PET-OMAD-S+D3(BJ) (machine-learned potential) gives GaBAs2 [P-4m2] a volume of the conventional unit cell of 69.31 Å³, a number of atoms in the cell of 4 and a volume per atom of 17.33 Å³.
r2SCAN gives tetragonal AlPd2Zr2 [P4/mbm] a cell volume of 185.5 Å³ and a number of formula units Z of 2.
HSE06 gives rock-salt BaO [Fm-3m] a unit cell volume (8 atoms) of 169.2 Å³.
PET-OMat-S (machine-learned potential) predicts that Ir10CoAu [C2/m] has a volume of the conventional unit cell (24 atoms) of 348.4 Å³ and a volume per atom of 14.51 Å³.
PBEsol predicts that monoclinic HfLi2O3 [C2/m] has a unit cell volume of 239.6 Å³ and a number of atoms in the cell of 24.
BEEF-vdW gives Cs2OsO2F4 [C2/m] a unit cell volume (Z = 2) of 377.3 Å³.
r2SCAN predicts that tetragonal MnO6RuSr2 [P4/mbm] has a unit cell volume of 235.0 Å³, a number of formula units Z of 2 and a volume per atom of 11.75 Å³.
r2SCAN gives Sr4Sb2O9 [P321] a unit cell volume (45 atoms) of 689.4 Å³.
PBE predicts that orthorhombic Mo2Si6W [C222] has a unit-cell volume (Z = 2) of 244.2 Å³ and a volume per atom of 13.57 Å³.
r2SCAN predicts that orthorhombic PS2Sc4Se [Cmmm] has a unit-cell volume (Z = 2) of 300.5 Å³.
HSE06+D3 gives triclinic C10H8BCl2N2 [P-1] a cell volume (46 atoms) of 513.7 Å³.
PBEsol predicts that tetragonal La2O2Sb [I4/mmm] has a unit-cell volume of 222.3 Å³ and a number of formula units Z of 2.
PBEsol0+SOC gives tetragonal AsGa [P4_2/mnm] a unit cell volume (Z = 4) of 187.8 Å³ and a volume per atom of 23.47 Å³.
r2SCAN predicts that Ca2AsBr [R-3m] has a unit cell volume (hexagonal axes, Z = 3) of 339.8 Å³.
PBE+U predicts that tetragonal Co2O7SnSr2 [P-42_1m] has a unit cell volume (24 atoms) of 380.9 Å³ and a volume per atom of 15.87 Å³.
r²SCAN+U gives O4-type CoLiO2 a unit-cell volume (16 atoms) of 133.0 Å³.
PET-OMAD-S (machine-learned potential) gives zinc-blende CdS [F-43m] a unit cell volume of 197.9 Å³ and a number of atoms in the cell of 8.
r²SCAN+D3(BJ) gives triclinic Br5ClIrLi2 [P1] a cell volume V of 210.7 Å³ and a number of formula units Z of 1.
r²SCAN+D3(BJ) predicts that Ta2HfS2Se4 [P3m1] has a cell volume (Z = 1) of 204.5 Å³.
r2SCAN predicts that triclinic Li7S11Sb3 [P1] has a volume of the conventional unit cell of 485.3 Å³ and a number of atoms in the cell of 21.
MACE-MPA-0 (machine-learned potential) predicts that trigonal Br6CdCsGa [P312] has a volume of the conventional unit cell (Z = 1) of 358.8 Å³.
r²SCAN+rVV10 gives orthorhombic CdCsDySe3 [Cmcm] a unit-cell volume (Z = 4) of 741.6 Å³.
r²SCAN+rVV10 predicts that monoclinic Na2O3Te [P2_1/c] has a cell volume V of 348.0 Å³, a number of formula units Z of 4 and a volume per atom of 14.50 Å³.
MACE-MPA-0 (machine-learned potential) gives tetragonal InLiPdZr [P4/nmm] a conventional cell volume of 149.4 Å³ and a number of atoms in the cell of 8.